[HSE06+D3(BJ)] Cu2VTe3S in Cm, no. 8: cell volume = 329.1 Å³, number of formula units Z = 2, volume per atom = 23.51 Å³